Computed values

CuBSeS (space group I2_12_12_1, #24) by r2SCAN meta-GGA -> volume 15.4 Å³ per atom
PtNi3La2Si4 (space group P-4m2, #115) by r2SCAN meta-GGA -> electrons per atom (filled shells, Pt 5d) 8.9, band centre from the Fermi level (filled shells, Pt 5d) -4.33 eV, electrons per atom (filled shells, Si 3p) 2.9, band centre from the Fermi level (filled shells, Si 3p) -3.45 eV
Cu5RuZr6 (space group Cmmm, #65) by r2SCAN meta-GGA -> mean Bader basin volume (Zr) 15.2 Å³, mean Bader basin volume (Ru) 24.0 Å³, mean Bader basin volume (Cu) 18.5 Å³
In5Ru2Sc4 (space group P2/m, #10) by r2SCAN meta-GGA -> field gradient Vzz (Ru) -7.86 ×10²¹ V/m², field gradient's asymmetry (Ru) 0.59, quadrupole coupling size (Ru) 87.4 MHz, highest NQR line (Ru) 24.7 MHz
CuCo4Zr (space group F-43m, #216) by HSE06 hybrid DFT -> theoretical band gap 0.00 eV
KHg2F6 (space group C2/m) by r2SCAN+rVV10 -> unscreened plasma energy of free electrons 2.13 eV, least unscreened plasma energy over polarisations 0.11 eV, lowest plasmon 2.28 eV, interband onset 4.09 eV, width of clear window above plasmon 1.81 eV, sunlight absorbed by an opaque piece 76 %
cubic cadmium sulfide (space group F-43m, #216) by HSE06 hybrid DFT -> theoretical widest gap near the Fermi level 2.095 eV, theoretical gap between filled and empty levels 2.095 eV; vs measured: band gap 2.4 eV (sphalerite)
magnesium sulfide (space group R3m, #160), for T = 300 K by r2SCAN meta-GGA -> lattice thermal conductivity within one 100 nm grain (a) 18 W/(m K), lattice thermal conductivity within one 100 nm grain (b) 18 W/(m K), lattice thermal conductivity within one 100 nm grain (c) 16 W/(m K)
Bi2AgPd6 (space group C2/m, #12) by r2SCAN meta-GGA -> colour CIELAB (L*) 79, colour CIELAB (a*) 1, colour CIELAB (b*) 4, colour CIELAB (C*) 4
1T-titanium diselenide by LAK -> elastic constant C33 28.4 GPa, elastic constant C44 6.5 GPa, elastic constant C66 43.1 GPa; vs measured: C33 39 GPa (trigonal, single crystal, inelastic neutron scattering), C44 14.3 GPa (trigonal, single crystal, inelastic neutron scattering), C66 39 GPa (trigonal, single crystal, inelastic neutron scattering)
MnF4 (space group C2/c) by HSE06 hybrid DFT -> theoretical least direct gap 3.56 eV
Mg5Zr (space group C2/m) by r2SCAN meta-GGA -> absorption of a small sphere in water (400 to 700 nm) 11 μm²/μm³, absorption of a small sphere in water (700 to 1350 nm) 3.9 μm²/μm³
ordered Ba0.5Sr0.5As (space group P-62m, #189), n-type conduction by r2SCAN + SOC (remark: The undoped crystal's own electrons and holes change the coefficient by 10 μV/K or more up to 10¹⁸ per cm³ at 600 K and up to 10¹⁹ at 900 K, and the second set's often at heavier doping and lower temperature too. Those values hang on the gap, and on giving electrons and holes the same relaxation time. r2SCAN usually makes a gap too narrow. HSE06 gives these bands a gap of 0.82 eV) -> Seebeck coefficient at 900 K (doping 1e+18 per cm³) -318 μV/K, Seebeck coefficient at 900 K (doping 1e+19 per cm³) -406 μV/K, Seebeck coefficient at 900 K (doping 1e+20 per cm³) -281 μV/K, Seebeck coefficient at 900 K (doping 1e+21 per cm³) -103 μV/K
Hf5O9S (space group P2_1/c, #14) by r2SCAN meta-GGA -> formation energy -3.57 eV per atom
Co2Si3 (space group P-4c2, #116) by GGA-PBEsol -> density of states within about 0.4 eV of the Fermi level 0.637 states/eV per atom
amorphous Si0.66Al0.34O0.483N0.898 by r2SCAN+rVV10 (remark: a learned potential made the glass; this method failed its lab check; its conductivities tend to be low) -> Allen-Feldman thermal conductivity (600 K) 1.69 W/(m K)
PdMnSi (space group Pnma, #62) by r2SCAN meta-GGA -> formation energy -0.52 eV per atom
Ga2In4Ba (space group Cmmm, #65) by r2SCAN meta-GGA -> electrons per atom (filled shells, Ga 4s) 1.2, band centre from the Fermi level (filled shells, Ga 4s) -6.14 eV, electrons per atom (filled shells, Ga 4p) 2.3, band centre from the Fermi level (filled shells, Ga 4p) -3.07 eV
InLaAs (space group P4/nmm, #129) by r2SCAN+rVV10 -> permittivity at 633 nm (ε1) 4.7, permittivity at 633 nm (ε2) 7.1
W8MgBa7O32(010) (space group P1, #1) by r2SCAN meta-GGA -> surface energy 0.37 J/m²
Zr2K2O5 (space group C2/m, #12) by GGA-PBEsol -> onset of strong absorption (10 per μm) 5.021 eV, reflectance at 589 nm 9.673 %, refractive index at 589 nm 1.903, extinction coefficient at 589 nm 0.000, refractive index at 193 nm 2.428, extinction coefficient at 193 nm 1.061
ZnSr2O3 (space group Pnma, #62) by r2SCAN meta-GGA -> strongest infrared line 271 cm-1, strongest infrared line's intensity 698 km/mol, total infrared intensity 3384 km/mol, highest polar longitudinal frequency 550 cm-1
Pt2B (space group P6_3/mmc, #194) by r2SCAN meta-GGA -> volume 12.8 Å³ per atom
Rh2RuZr3 (space group P4/mmm, #123) by r2SCAN meta-GGA -> unscreened plasma energy of free electrons 5.43 eV, lowest plasmon 11.45 eV, plasmonic quality −ε1/ε2 at 633 nm 0.10, sunlight absorbed by an opaque piece 42 %, daylight through a 10 nm film 36 %, width of hyperbolic range 0.00 eV
BaLaCr2O8 (space group C2) by r2SCAN+U -> field gradient Vzz (Ba) -12.7 ×10²¹ V/m², field gradient's asymmetry (Ba) 0.19, quadrupole coupling size (Ba) 72.2 MHz, highest NQR line (Ba) 36.3 MHz, field gradient Vzz (La) -22.6 ×10²¹ V/m², field gradient's asymmetry (La) 0.02
Rh4CoY5 (space group P4/mmm, #123) by r2SCAN meta-GGA -> unscreened plasma energy of free electrons 3.63 eV, least unscreened plasma energy over polarisations 3.57 eV, lowest plasmon 10.48 eV, plasmonic quality −ε1/ε2 at 633 nm 0.35, sunlight absorbed by an opaque piece 42 %, daylight through a 10 nm film 41 %
Cu2CdSnTe4 (space group I-42m), (101) surface, ending in half a plane of Cd over Te by r2SCAN+rVV10 -> tensile surface stress averaged over directions -0.2 N/m
AuCu on AlGaN2(000-1) by r2SCAN with HSE06 band edges (remark: this method failed its lab check) -> electron barrier 3.53 eV, hole barrier 0.65 eV
Mo5WTa6 (space group Immm, #71) by r2SCAN meta-GGA -> electrons per atom (filled shells, Ta 5d) 3.9, band centre from the Fermi level (filled shells, Ta 5d) -2.06 eV, electrons per atom (filled shells, W 5d) 5.0, band centre from the Fermi level (filled shells, W 5d) -2.02 eV, electrons per atom (filled shells, Mo 4d) 5.3, band centre from the Fermi level (filled shells, Mo 4d) -1.97 eV
InCd2KTe4 (space group I-42m, #121) by DFT-LDA -> hole mass (harmonic mean over directions) 0.240 m_e
cubic spinel zinc indate by r2SCAN meta-GGA -> density 6.71 g/cm³, energy above competing phases 33 meV/atom, cohesive energy 4.28 eV/atom
barium tetrafluoroborate(11-1) (space group C2/m, #12), outermost layer 2 F, subsurface F, from the bulk band edges by HSE06 hybrid DFT -> surface ionization energy 10.88 eV